When Rb4U3O8(AsO4)2 (space group P21/m) is calculated with r²SCAN, the field gradient Vzz (As) is -7.96 ×10²¹ V/m², the field gradient's asymmetry (As) is 0.83, the quadrupole coupling size (As) is 59.8 MHz and the highest NQR line (As) is 33.2 MHz.

We ran r²SCAN+rVV10 on Al2WSiON4 (space group P6_3mc, No. 186) and found that its energy of formation is -1.6 eV per atom.

When α-PtO2 (space group P-3m1) is calculated with r²SCAN+rVV10, the nearest neighbours (Pt–O) is 2.03 Å.

We ran r²SCAN on Ca2Au3Zn4Sn (space group P-4m2) and found that its unscreened plasma energy of free electrons is 5.36 eV, its least unscreened plasma energy over polarisations is 2.95 eV, its lowest plasmon is 10.98 eV, its plasmonic quality −ε1/ε2 at 633 nm is 0.56, its sunlight absorbed by an opaque piece is 28 % and its daylight through a 10 nm film is 25 %.

When Sc4Ti3O12 (space group P1) is calculated with GW (G0W0 from r²SCAN), the calculated band gap is 4.8 eV.

We ran r²SCAN on RhCuAuIn (space group Pmmm, No. 47) and found that its states at Fermi level with spin-orbit coupling is 0.22 per eV per atom.

When OsRe3O8 (space group Immm, No. 71) is calculated with r²SCAN, the energy of formation is -1.4 eV per atom.

When Li2AgAuP4 (space group P1, No. 1) is calculated with PBEsol, the lattice constant a is 5.360 Å, the lattice constant b is 5.644 Å, the lattice constant c is 5.667 Å, the density is 5.388 g/cm³ and the mean distance to the nearest neighbour is 2.337 Å.

We ran r²SCAN on ZnGa2Se4 (space group P-42m, No. 111) and found that its electron density of states mass is 0.17 m_e, its effective density of conduction states at 300 K is 1.7e+18 per cm³, its distance to the next conduction band is 0.65 eV, its hole mass is 0.72 m_e, its hole density of states mass is 3.0 m_e and its effective density of valence states at 300 K is 1.3e+20 per cm³.

We ran r²SCAN on SrAu2GaSn (space group P4/nmm, No. 129) and found that its permittivity at 633 nm (ε1) is -12 and its permittivity at 633 nm (ε2) is 18.

We ran r²SCAN+rVV10 on 2L-MoCdTeO6 and found that its work of separation is 0.549 J/m², its shear stiffness is 39.8 GPa/nm and its gap between the layers' outermost nuclei is 1.224 Å.

When trigonal BaMg2Bi2(0001) on top of orthorhombic ScAlN2(010) [wurtzite (10-10)], coincidence cell 2 is calculated with r²SCAN+rVV10, the work of separation is 1.66 J/m², the shortest distance across is 2.04 Å and the interface dipole is 1.29 eV.